compound & space group & case & method & remark & result & expt. \\
\hline
trigonal thallium calcium scandium bromide (TlCaScBr6) & P-31c, No. 163 & - & r2SCAN+rVV10 & - & cell volume per atom 34 Å3/atom & - \\
chalcopyrite silver indium sulfide & I-42d, No. 122 & hole carriers & HSE06 + SOC & - & S (300 K, doping 1e+18 cm⁻³) 497 μV/K; S (300 K, doping 1e+19 cm⁻³) 307 μV/K; S (300 K, doping 1e+20 cm⁻³) 157 μV/K; S (300 K, doping 1e+21 cm⁻³) 70 μV/K & - \\
monoclinic potassium samarium erbium oxide (K3SmEr2O6) & C2/m, No. 12 & - & r2SCAN & 4f levels left out & calculated VBM–CBM gap 4.4 eV & - \\
trigonal Cd2SrBaO2S2 & P3m1, No. 156 & - & MVS & - & mh* (harmonic average over directions) 1.471 m₀ & - \\
PbB2S2OF2 & Cm & - & r2SCAN+rVV10 & doubtful: the cell and its end members may not have kept one structure & alloy formation enthalpy from the P31m parent compounds PbB2O3F2 and PbB2S3F2 58.50 meV atom⁻¹ & - \\
cubic tin monoxide (SnO) & P-43n, No. 218 & - & r2SCAN+rVV10 & - & mass per unit volume 5.93 g/cm³; atomization energy per atom 4.51 eV atom⁻¹ & SnO (P4/nmm): density 6.45 g/cm³ (given as specific gravity); SnO (tetragonal, P4/nmm): cohesive energy 4.3188 eV per atom (0 K) \\
rhombohedral Sc3LuLi4C2O4 & R-3m, No. 166 & - & r2SCAN & - & magnetic moment 0.0 μB per atom & - \\
orthorhombic scandium iron germanide (Sc3Fe4Ge4) & Immm, No. 71 & - & r2SCAN & - & number of 3d electrons per scandium atom in filled states 1.9; normalized first moment of the occupied Sc 3d projected density of states about EF -2.13 eV; number of 3d electrons per iron atom in filled states 6.8; normalized first moment of the occupied Fe 3d projected density of states about EF -2.67 eV; number of 4s electrons per germanium atom in filled states 1.4; normalized first moment of the occupied Ge 4s projected density of states about EF -9.31 eV & - \\
monoclinic bismuth tungstate (Bi2WO6) & C2/m, No. 12 & - & M06 & - & calculated VBM–CBM gap 3.7 eV & - \\
orthorhombic Pb3STe2 & Immm, No. 71 & -1.5% equibiaxial strain in (010) & r2SCAN & doubtful & mh* (harmonic average over directions) 0.128 m₀ & - \\
triclinic silver vanadium oxide (AgV2O6) & P-1, No. 2 & - & r2SCAN & - & stiffness matrix element C45 -1.2 GPa; stiffness matrix element C46 -1.1 GPa; stiffness matrix element C56 -2.6 GPa & - \\
Ba4O2TeSe & Amm2 & on the lattice of Sr4O2TeSe & r2SCAN & - & median optical excitation energy 6.430 eV & - \\
orthorhombic intermetallic Fe3Co3Ga2 & Pmmm, No. 47 & - & OFR2 & - & calculated VBM–CBM gap 0.0 eV & - \\
cubic francium potassium lanthanum iodide (Fr2KLaI6) & Fm-3m, No. 225 & - & r2SCAN+rVV10 shifted to the HSE06 gap & - & photon energy hν at the 10 per micron onset of direct absorption 4.68 eV; direct absorption coefficient at 589 nm 0.00 per μm; ideal solar cell efficiency for a 0.5 μm thick absorber with direct absorption only 0.0 % & - \\
tetragonal intermetallic Rh2TlAl & P4/mmm, No. 123 & - & r2SCAN, harmonic & - & min ω_opt(Γ) (r2SCAN, < 0 if imaginary) 78 cm-1; highest optical phonon frequency at the Gamma point calculated with r2SCAN without LO/TO splitting 331 cm-1; r2SCAN frequency of the softest cell-doubling mode (imaginary shown as negative) 42 cm-1; largest imaginary phonon frequency (r2SCAN, given as negative, 0 if none) 0 cm-1; phonon cutoff frequency from r2SCAN 352 cm-1; mean phonon wavenumber at the r²SCAN level 164 cm-1 & - \\
LaCuSe2 & P21/c & - & r2SCAN + SOC & - & intrinsic Seebeck coefficient along the direction of highest electrical conductivity at 600 K 225 μV/K; intrinsic Seebeck coefficient along the direction of highest electrical conductivity at 900 K 159 μV/K; intrinsic thermopower along the second most conductive direction at 600 K -585 μV/K; intrinsic thermopower along the second most conductive direction at 900 K -368 μV/K; S (undoped, third-best conducting axis, 600 K) 302 μV/K; S (undoped, third-best conducting axis, 900 K) 106 μV/K & - \\
orthorhombic intermetallic TiNbCo2Cu & Ama2, No. 40 & - & HSE06 & - & electronic DOS in a window of about ±0.4 eV centered on the Fermi energy 0.526 states/eV per atom & - \\
AgBiMnCl6 & P-31c & - & r2SCAN+U+rVV10 & - & distance to the convex hull 11 meV atom⁻¹; mass per unit volume 4.27 g/cm³; E_form (SOC) -1.131 eV atom⁻¹ & - \\
Ba2GeSe4 & Ama2 & - & r2SCAN & - & maximum first-shell bond length around barium 3.878 angstrom & - \\
monoclinic Na3NpO4(OH)2·6H2O & C2/c, No. 15 & - & r2SCAN and r2SCAN+rVV10 & - & clamped-ion dielectric permittivity ε(∞) 2.57; refractive index (RI) 1.60; birefringence δ 0.090; sub-gap reflectivity R 0.054; electronic polarisability 22.4 Å³ per formula unit & - \\
pyrite-type lead dioxide & - & Ga_Pb, 1 of 8 replaced & r2SCAN & - & energy of substitution -0.2 eV & - \\
tetragonal scandium indium sulfide (Sc8InS4) & I4/m, No. 87 & - & r2SCAN & - & number of 3p electrons per sulfur atom in filled states 4.7; normalized first moment of the occupied S 3p projected density of states about EF -5.38 eV & - \\
NaTl3In2Cl6 & C2/m & - & r2SCAN+rVV10 & - & me* (17° from [10−1]) 0.31 m₀; electron effective mass along the b axis 0.46 m₀; me* (14° from [101]) 0.72 m₀ & - \\
pyrochlore-type indium disilicate & - & - & r2SCAN & - & distance to the convex hull 113 meV atom⁻¹; atomization energy per atom 5.49 eV atom⁻¹; mass per unit volume 6.30 g/cm³ & In2Si2O7 (C2/m): density 5112 kg/m³ \\